First-principles data

According to PBEsol, Co9Ag2Cu (space group Pm) (remark: another spin order may be lower) has a net moment of 14.37 μB per formula unit.
According to HSEsol, Be7Se4S3 (space group C2) has a net moment of 0.00 μB per formula unit.
According to HSE06, La24ScTi7O48 (space group Cm) (remark: the magnetic order is undecided) has a net moment of 1.00 μB per formula unit.
According to HSE06, 1T-CrTe2 (space group P-3m1) has a net moment of 2.69 μB per formula unit.
According to PBE, MnCo2Pd (space group P4mm) (remark: another spin order may be lower) has a net moment of 7.38 μB per formula unit.
At the PBEsol level, IrRh2Co2Ni3 (space group Fmmm) (remark: another spin order may be lower) shows a net moment of 6.23 μB per formula unit.
At the r2SCAN level, Ni27Cu5Ge31B2 (space group Pm) shows a net moment of 0.00 μB per formula unit.
At the r2SCAN level, tungsten dinitride (space group P-6m2) shows a net moment of 0.00 μB per formula unit.
According to r²SCAN+rVV10, YZrIrO6 (space group Pca21) has a net moment of 0.00 μB per formula unit.
At the SCAN+rVV10 level, Mn3FeSn2F12 (space group C2) (remark: another spin order may be lower) shows a net moment of 19.00 μB per formula unit.
According to PBEsol, Mn2CoZn (space group F-43m) (remark: not the ground state) has a net moment of 6.75 μB per formula unit.
According to r2SCAN, Na6Cu9(PO4)8 (space group P-1) (remark: the magnetic order is undecided) has a net moment of 1.00 μB per formula unit.
According to AM05, Fe4Co8In3Ga (space group Pm-3m) (remark: another spin order may be lower) has a net moment of 20.22 μB per formula unit.
According to PBEsol, KFe2As2 (space group I4/mmm) (remark: other calculations of this phase find no net moment) has a net moment of 1.68 μB per formula unit.
At the r2SCAN level, Hf3ZrN (space group Cm) shows a net moment of 0.00 μB per formula unit.
According to LAK, Fe2Co3Ni3 (space group P-4m2) (remark: another spin order may be lower) has a net moment of 13.02 μB per formula unit.
At the r2SCAN level, Ta18W12TlIn5 (space group Pmmn) shows a net moment of 0.00 μB per formula unit.
At the PBE level, BaAlSnBi (space group I4/mmm) shows a net moment of 0.00 μB per formula unit.
According to r²SCAN+rVV10, phosphorus triiodide (space group P63cm) has a net moment of 0.00 μB per formula unit.
At the r²SCAN+rVV10 level, WCr2PtC (space group P4/mmm) shows a net moment of 0.00 μB per formula unit.
At the PBE level, AcPo (space group Fm-3m) shows a net moment of 0.00 μB per formula unit.
At the PBE+U level, VNbO4 (space group I41md) shows a net moment of 2.00 μB per formula unit.
According to PW91, Co6Fe4NiPt (space group Fmm2) (remark: another spin order may be lower) has a net moment of 21.23 μB per formula unit.
At the HSE12 level, dysprosium disilicate (space group C2/m) (remark: another spin order may be lower) shows a net moment of 10.00 μB per formula unit.
According to r2SCAN, LaRh2Al2 (space group P4/nmm) has a net moment of 0.00 μB per formula unit.
At the rev-vdW-DF2 level, Sn2Bi4TeSe (space group R3m) shows a net moment of 0.00 μB per formula unit.
At the r2SCAN level, W4Co2InSn (space group Cmcm) shows a net moment of 0.00 μB per formula unit.
According to r2SCAN, Mo3Fe (space group Pm-3n) (remark: other calculations of this phase find no net moment) has a net moment of 2.54 μB per formula unit.
At the r2SCAN level, Mn6Ni16P7 (space group Fm-3m) shows a net moment of 0.00 μB per formula unit.
According to r²SCAN+U, Mn(AsF6)F2 (space group C2/m) has a net moment of 0.00 μB per formula unit.
According to r²SCAN+rVV10, La3AuCl3 (space group I4132) has a net moment of 0.00 μB per formula unit.
According to r²SCAN+rVV10, AgIn2AsTe2 (space group I-4m2) has a net moment of 0.00 μB per formula unit.